DFT results

Task: estimate the r²SCAN+U result for monoclinic Ac<sub>3</sub>Al<sub>2</sub>TiO<sub>9</sub> in C2/m, #12.
Answer: m*<sub>DOS</sub> (electrons) 2.1 m_0, effective density of states in the conduction band at room temperature 7.6e+19 cm^-3, gap to the next-higher conduction band in the same spin channel 0.09 eV, hole eff. mass 15 m_0, hole DOS mass m<sub>dh</sub> 7.4 m_0 and VB effective density of states at room temperature 5e+20 cm^-3

Q: What does r²SCAN+rVV10 give for monoclinic Cs<sub>2</sub>PbCd<sub>2</sub>S<sub>4</sub> in C2/m, #12?
A: The m*<sub>DOS</sub> (electrons) is 1.0 m_0, the effective density of states in the conduction band at room temperature is 2.5e+19 cm^-3, the spacing of the two lowest CBs is 0.30 eV, the hole eff. mass is 1.5 m_0, the hole DOS mass m<sub>dh</sub> is 2.5 m_0 and the VB effective density of states at room temperature is 1e+20 cm^-3.

Q: What does r²SCAN give for LiAc4RhO8 in Cmmm?
A: The m*<sub>DOS</sub> (electrons) is 19 m_0, the effective density of states in the conduction band at room temperature is 2.1e+21 cm^-3, the gap to the next-higher conduction band in the same spin channel is 0.19 eV, the hole eff. mass is 22 m_0, the hole DOS mass m<sub>dh</sub> is 13 m_0 and the VB effective density of states at room temperature is 1.2e+21 cm^-3.

Task: estimate the r²SCAN+rVV10 result for monoclinic C<sub>8</sub>H<sub>6</sub>N<sub>2</sub>S<sub>6</sub> in P2<sub>1</sub>/c, #14.
Answer: m*<sub>DOS</sub> (electrons) 1.2 m_0, effective density of states in the conduction band at room temperature 3.2e+19 cm^-3, spacing of the two lowest CBs 0.34 eV, hole eff. mass 1.4 m_0, hole DOS mass m<sub>dh</sub> 1.9 m_0 and VB effective density of states at room temperature 6.6e+19 cm^-3